First-principles data

Task: estimate the r²SCAN result for K6Be4O(CO3)6 (R-3).
Answer: calculated band gap Eg 5.51 eV

Q: What does r²SCAN give for chalcopyrite AgAlS2 (I-42d)?
A: The stiffness coefficient c11 is 91.8 GPa, the stiffness coefficient c12 is 60.9 GPa, the stiffness coefficient c13 is 61.2 GPa, the stiffness coefficient c33 is 82.8 GPa, the stiffness coefficient c44 is 24.5 GPa and the stiffness coefficient c66 is 32.1 GPa.

Task: estimate the r²SCAN result for ZrNi4Al2 (P21/m).
Answer: average net Bader charge per Zr atom 1.63 e, average net Bader charge per Ni atom -1.27 e and average net Bader charge per Al atom 1.73 e

Q: What does r²SCAN give for titanium oxide (TiO2) (C2/m)?
A: The shear elastic modulus is 44 GPa and the modulus of elasticity in tension is 114 GPa.
Experiment gives TiO2 (phase not stated) a shear modulus of 113 GPa (polycrystal, 298 K). Experiment gives TiO2 (tetragonal) a Young's modulus of 283 GPa.

Q: What does r2SCAN with HSE06 band edges give for Ho on Y's site in Y3CuSiS7 (P63) (in the growth that favours it most)?
A: The formation energy E_f of the defect with charge +2 for a Fermi level at the top of the valence band is 0.62 eV, the formation energy E_f of the defect with charge +1 for a Fermi level at the top of the valence band is -0.04 eV and the formation energy E_f of the defect with charge 0 for a Fermi level at the top of the valence band is 0.07 eV.

Q: What does rVV10 give for molybdenum tin sulfide (Mo2SnS6) (P-3m1)?
A: The wavenumber of the lowest-lying optical phonon at the Brillouin zone centre (negative if imaginary) is 26.74 cm⁻¹.

Task: estimate the HSE06+SOC result for the junction between Ga0.1875Al0.8125As and ZnS0.1875Se0.6875Te0.125 on a (110) Ge substrate (remark: this method failed a lab check: barrier for electrons).
Answer: CBO (ZnS0.1875Se0.6875Te0.125 relative to Ga0.1875Al0.8125As) -0.256 eV

Q: What does HSE06 give for indium fluoride (InF3) (Pnma)?
A: The calculated minimum direct band gap is 6.42 eV and the calculated energy gap including spin-orbit interaction is 6.42 eV.
In the lab, InF3 (R-3c) shows a band gap of 8.2 eV.

Task: estimate the r2SCAN+rVV10 result for lanthanum yttrium scandium telluride (LaYScTe3) (P21/m).
Answer: principal component of the electric field gradient at the lanthanum site 6.66 ×10²¹ V/m², asymmetry parameter of the electric field gradient at La 0.22, La NQCC (absolute value) 33.2 MHz, max. NQR freq. (La) 7.07 MHz, principal component of the electric field gradient at the yttrium site 1.11 ×10²¹ V/m² and asymmetry parameter of the electric field gradient at Y 0.02

Task: estimate the HSE06 result for C12H16Cl3N8Ru (C2/c).
Answer: maximum absolute local magnetic moment on Ru (atomic-sphere integration) 0.64 Bohr magnetons

Q: What does r²SCAN give for ScFe3C (Pm-3m)?
A: The cell volume per atom is 12.0 Å3/atom.

Q: What does r²SCAN give for magnesium titanium platinum antimonide (MgTiPt2Sb2) (I-42d)?
A: The Pugh's ductility index (B/G) is 2.26, the compressional wave velocity is 4.58 km/s, the transverse sound velocity is 2.42 km/s, the average acoustic velocity is 2.70 km/s, the θD is 295 K and the minimum lattice thermal conductivity is 0.70 W/m·K.

Q: What does r²SCAN give for nickel aluminum germanide (NiAlGe2) (P-3m1)?
A: The energy above the convex hull of competing phases is 23 meV/atom.

Task: estimate the r²SCAN result for Ta8Nb4Si4C15P (P3m1).
Answer: density of states within about 0.4 eV of the Fermi energy 0.362 states/eV per atom

Task: estimate the r²SCAN result for palladium gold fluoride (PdAu2F8) (P21/c).
Answer: ω_max 627 cm⁻¹, ωLO,max at Γ 627 cm⁻¹, arithmetic mean of the phonon frequencies 270 cm⁻¹, Debye temperature from the first moment of the phonon density of states 518 K, maximum phonon gap 175 cm⁻¹ and zero-point vibrational energy (ZPVE) 50.2 meV/atom

Task: estimate the r2SCANh result for copper mercury gallium sulfide (CuHg2GaS4) (I-4).
Answer: calculated band gap Eg 0.83 eV

Q: What does r2SCAN with HSE06 band edges give for a C_O center in monoclinic Dy2O3 (C2/m) (position 2a, x/a = 0, y/b = 0, z/c = 0) (remark: 4f levels left out)?
A: The transition level (3+/4+) above Ev is 2.20 eV, the transition level (3+/4+) below Ec is 3.36 eV, the acceptor level (1−/0) above Ev is 2.90 eV, the acceptor level (1−/0) below Ec is 2.66 eV, the double acceptor level (2−/1−) above Ev is 3.60 eV and the double acceptor level (2−/1−) below Ec is 1.96 eV.

Task: estimate the r2SCAN+rVV10 result for I-42d CuInSe2(101) on I-42d CuGaSe2(101), fit 2 (remark: not checked against measurements).
Answer: VBO (CuInSe2 relative to CuGaSe2) 0.02 eV and CBO (CuInSe2 relative to CuGaSe2) -0.54 eV

Task: estimate the r²SCAN result for Y3O2F5 (Pnma).
Answer: E_hull 0.0 meV/atom, cohesive energy 6.58 eV per atom and crystal density 5.04 g/cc

Q: What does PET-MAD-S 1.6 (machine-learned potential) give for strontium silver gold antimonide (Sr2AgAu4Sb3) (P-4m2) (constrained to the Ba2AgAu4Sb3 lattice)?
A: The wavenumber of the lowest-lying optical phonon at the Brillouin zone centre (negative if imaginary) is -26.82 cm⁻¹.

Q: What does r²SCAN give for palladium telluride (Pd5Te) (C2/m)?
A: The density of states at the Fermi level is 0.67 per eV per atom.

Q: What does HSE06 give for a neutral Va_Ge center (5-fold site) in Zr3Ge3N8 (Imm2) (pure-element reservoirs, 28-atom supercell) (remark: doubtful: it includes the strain energy of another functional's geometry)?
A: The formation enthalpy is 3.00 eV.

Q: What does HSE06+SOC give for Sb4Se3 (R-3m)?
A: The Seebeck coefficient S of the undoped material at 300 K is 35 μV K⁻¹, the Seebeck coefficient S of the undoped material at 600 K is 35 μV K⁻¹ and the Seebeck coefficient S of the undoped material at 900 K is 12 μV K⁻¹.

Task: estimate the r²SCAN result for YGaAl2 (Cmcm).
Answer: Im ε_inter at ħω = 0.5 eV 44, Im ε_inter at ħω = 0.75 eV 45, Im ε_inter at ħω = 1 eV 32, Im ε_inter at ħω = 1.25 eV 24, Im ε_inter at ħω = 1.5 eV 20 and Im ε_inter at ħω = 2 eV 24